DFT results

| Crystal | Symmetry | Theory | Lowest optical phonon at the zone centre (negative if imaginary) [cm⁻¹] | Mean linear thermal expansion coefficient at 300 K [10⁻⁶/K] | Mean Grüneisen parameter at 300 K | Heat capacity at constant pressure at 300 K [J/(mol K)] | Entropy at 298.15 K [J/(mol K)] |
|---|---|---|---|---|---|---|---|
| MgHg3S4 | No. 215 | PET-OMAD-S (machine-learned potential) | 20.01 | 2.295 | 0.255 | 185.12 | 318.56 |